Computed values

At the r2SCAN+U level, NaMnPdO$_{4}$ (No. 74) shows a number of 3d electrons per manganese atom in filled states of 4.9, a VBM-referenced center of mass of the occupied Mn 3d partial DOS of -4.00 eV, a number of 4d electrons per palladium atom in filled states of 7.9, a VBM-referenced center of mass of the occupied Pd 4d partial DOS of -4.34 eV, a number of 2p electrons per oxygen atom in filled states of 5.0 and a VBM-referenced center of mass of the occupied O 2p partial DOS of -3.75 eV. According to r2SCAN+rVV10, CrNb$_{2}$Se$_{6}$ (No. 2) has a number of 3d electrons per chromium atom in filled states of 4.8, a Cr 3d-band center vs. E$_{F}$ (occupied states) of -2.48 eV, a number of 4d electrons per niobium atom in filled states of 4.0, a number of 4p electrons per selenium atom in filled states of 4.4 and a Se 4p-band center vs. E$_{F}$ (occupied states) of -3.23 eV. According to r2SCAN, NdCuSb$_{2}$ (No. 129) has a number of 5p electrons per antimony atom in filled states of 3.6 and a Sb 5p-band center vs. E$_{F}$ (occupied states) of -3.00 eV. According to r2SCAN, IrAl$_{6}$Si$_{2}$ (No. 189) has a number of 5d electrons per iridium atom in filled states of 8.2, an Ir 5d-band center vs. E$_{F}$ (occupied states) of -3.92 eV, a number of 3p electrons per aluminum atom in filled states of 1.9, an Al 3p-band center vs. E$_{F}$ (occupied states) of -4.95 eV, a number of 3p electrons per silicon atom in filled states of 3.1 and a Si 3p-band center vs. E$_{F}$ (occupied states) of -3.81 eV. At the r2SCAN level, Ca2ZrPt3Si4 (P-4m2) shows a number of 4d electrons per zirconium atom in filled states of 3.2, a Zr 4d-band center vs. E$_{F}$ (occupied states) of -2.21 eV, a number of 5d electrons per platinum atom in filled states of 9.0, a Pt 5d-band center vs. E$_{F}$ (occupied states) of -4.21 eV, a number of 3p electrons per silicon atom in filled states of 3.1 and a Si 3p-band center vs. E$_{F}$ (occupied states) of -3.33 eV. According to r2SCAN, YIrZn (Cmcm) has a number of 4d electrons per yttrium atom in filled states of 2.2, an Y 4d-band center vs. E$_{F}$ (occupied states) of -2.44 eV, a number of 5d electrons per iridium atom in filled states of 8.3, an Ir 5d-band center vs. E$_{F}$ (occupied states) of -2.40 eV, a number of 3d electrons per zinc atom in filled states of 9.9 and a Zn 3d-band center vs. E$_{F}$ (occupied states) of -7.31 eV. According to r2SCAN, SrCuZn$_{2}$Al (No. 44) has a number of 3d electrons per copper atom in filled states of 9.8, a Cu 3d-band center vs. E$_{F}$ (occupied states) of -3.15 eV, a number of 3d electrons per zinc atom in filled states of 10, a Zn 3d-band center vs. E$_{F}$ (occupied states) of -7.36 eV, a number of 3p electrons per aluminum atom in filled states of 3.2 and an Al 3p-band center vs. E$_{F}$ (occupied states) of -2.42 eV. At the r2SCAN level, LaAu5Si2 (Immm) shows a number of 5d electrons per lanthanum atom in filled states of 2.1, a La 5d-band center vs. E$_{F}$ (occupied states) of -2.95 eV, a number of 4f electrons per lanthanum atom in filled states of 0.2, a La 4f-band center vs. E$_{F}$ (occupied states) of -2.20 eV, a number of 5d electrons per gold atom in filled states of 9.6 and an Au 5d-band center vs. E$_{F}$ (occupied states) of -5.09 eV. At the r2SCAN+rVV10 level, (H$_{3}$O)UVO$_{6}$ (No. 14) shows a number of 6d electrons per uranium atom in filled states of 1.6, a VBM-referenced center of mass of the occupied U 6d partial DOS of -3.30 eV, a number of 5f electrons per uranium atom in filled states of 2.6, a VBM-referenced center of mass of the occupied U 5f partial DOS of -1.77 eV, a number of 3d electrons per vanadium atom in filled states of 2.9 and a VBM-referenced center of mass of the occupied V 3d partial DOS of -3.22 eV. According to r2SCAN+rVV10, InGaBi (No. 11) has a number of 5s electrons per indium atom in filled states of 1.4, an In 5s-band center vs. E$_{F}$ (occupied states) of -4.82 eV, a number of 5p electrons per indium atom in filled states of 1.6, a number of 4s electrons per gallium atom in filled states of 1.4, a Ga 4s-band center vs. E$_{F}$ (occupied states) of -5.63 eV and a number of 4p electrons per gallium atom in filled states of 1.9. According to r2SCAN, ZnO (No. 156) has a number of 3d electrons per zinc atom in filled states of 9.9, a VBM-referenced center of mass of the occupied Zn 3d partial DOS of -4.64 eV, a number of 2p electrons per oxygen atom in filled states of 5.4 and a VBM-referenced center of mass of the occupied O 2p partial DOS of -3.14 eV. At the r2SCAN level, YPd$_{2}$Al$_{4}$ (No. 62) shows a number of 4d electrons per yttrium atom in filled states of 2.3, an Y 4d-band center vs. E$_{F}$ (occupied states) of -2.40 eV, a number of 4d electrons per palladium atom in filled states of 9.3, a Pd 4d-band center vs. E$_{F}$ (occupied states) of -4.12 eV, a number of 3p electrons per aluminum atom in filled states of 2.1 and an Al 3p-band center vs. E$_{F}$ (occupied states) of -3.28 eV. According to r2SCAN, Zr$_{2}$NiIr$_{3}$Si$_{4}$ (No. 115) has a number of 3p electrons per silicon atom in filled states of 2.9 and a Si 3p-band center vs. E$_{F}$ (occupied states) of -4.47 eV. At the r2SCAN+rVV10 level, C2H6O2N4 (P21/c) shows a number of 2p electrons per carbon atom in filled states of 2.0, a VBM-referenced center of mass of the occupied C 2p partial DOS of -6.55 eV, a number of 1s electrons per hydrogen atom in filled states of 0.5, a VBM-referenced center of mass of the occupied H 1s partial DOS of -7.54 eV, a number of 2p electrons per oxygen atom in filled states of 4.7 and a VBM-referenced center of mass of the occupied O 2p partial DOS of -3.39 eV. According to r2SCAN, Au3Al2 (Pnma) has a number of 5d electrons per gold atom in filled states of 9.6, an Au 5d-band center vs. E$_{F}$ (occupied states) of -5.42 eV, a number of 3p electrons per aluminum atom in filled states of 2.3 and an Al 3p-band center vs. E$_{F}$ (occupied states) of -4.22 eV. According to r2SCAN+rVV10, C$_{6}$H$_{12}$Cl$_{4}$N$_{2}$O$_{2}$Sn (No. 2) has a number of 5p electrons per tin atom in filled states of 1.2, a VBM-referenced center of mass of the occupied Sn 5p partial DOS of -3.39 eV, a number of 2p electrons per carbon atom in filled states of 2.7, a VBM-referenced center of mass of the occupied C 2p partial DOS of -4.56 eV, a number of 2p electrons per oxygen atom in filled states of 4.7 and a VBM-referenced center of mass of the occupied O 2p partial DOS of -3.49 eV. According to r2SCAN, Sr$_{5}$Ir$_{2}$Zn$_{5}$ (No. 12) has a number of 5d electrons per iridium atom in filled states of 8.8, an Ir 5d-band center vs. E$_{F}$ (occupied states) of -2.02 eV, a number of 3d electrons per zinc atom in filled states of 10 and a Zn 3d-band center vs. E$_{F}$ (occupied states) of -7.31 eV. At the r2SCAN level, La2NiAu3Ge4 (P-4m2) shows a number of 5d electrons per gold atom in filled states of 9.5, an Au 5d-band center vs. E$_{F}$ (occupied states) of -5.57 eV, a number of 4s electrons per germanium atom in filled states of 1.5, a Ge 4s-band center vs. E$_{F}$ (occupied states) of -8.73 eV, a number of 4p electrons per germanium atom in filled states of 3.0 and a Ge 4p-band center vs. E$_{F}$ (occupied states) of -3.44 eV. At the r2SCAN level, CrNiRhIr (Pmm2) shows a number of 3d electrons per chromium atom in filled states of 5.0, a Cr 3d-band center vs. E$_{F}$ (occupied states) of -2.40 eV, a number of 3d electrons per nickel atom in filled states of 8.7, a Ni 3d-band center vs. E$_{F}$ (occupied states) of -2.23 eV, a number of 4d electrons per rhodium atom in filled states of 8.3 and a Rh 4d-band center vs. E$_{F}$ (occupied states) of -3.04 eV. At the r2SCAN level, La$_{3}$Mg$_{3}$Ga$_{8}$ (No. 71) shows a number of 5d electrons per lanthanum atom in filled states of 2.4, a La 5d-band center vs. E$_{F}$ (occupied states) of -2.33 eV, a number of 4f electrons per lanthanum atom in filled states of 0.2, a La 4f-band center vs. E$_{F}$ (occupied states) of -1.60 eV, a number of 4s electrons per gallium atom in filled states of 1.1 and a Ga 4s-band center vs. E$_{F}$ (occupied states) of -6.63 eV. According to r2SCAN+U, LaFeO$_{3}$ (No. 74) has a number of 2p electrons per oxygen atom in filled states of 5.0 and a VBM-referenced center of mass of the occupied O 2p partial DOS of -2.57 eV. At the r2SCAN+rVV10 level, C$_{18}$H$_{12}$N$_{2}$NiS$_{2}$ (No. 14) shows a number of 2p electrons per carbon atom in filled states of 2.6, a VBM-referenced center of mass of the occupied C 2p partial DOS of -6.13 eV, a number of 3p electrons per sulfur atom in filled states of 4.4 and a VBM-referenced center of mass of the occupied S 3p partial DOS of -3.18 eV. At the r2SCAN level, Rb3KSb2O5 (Cm) shows a number of 5p electrons per antimony atom in filled states of 1.8, a VBM-referenced center of mass of the occupied Sb 5p partial DOS of -2.78 eV, a number of 2p electrons per oxygen atom in filled states of 5.1 and a VBM-referenced center of mass of the occupied O 2p partial DOS of -1.75 eV. According to r2SCAN, CaCoRu$_{2}$B$_{2}$ (No. 65) has a number of 3d electrons per cobalt atom in filled states of 7.6, a Co 3d-band center vs. E$_{F}$ (occupied states) of -2.87 eV, a number of 4d electrons per ruthenium atom in filled states of 7.4, a Ru 4d-band center vs. E$_{F}$ (occupied states) of -2.61 eV, a number of 2p electrons per boron atom in filled states of 2.5 and a B 2p-band center vs. E$_{F}$ (occupied states) of -3.93 eV.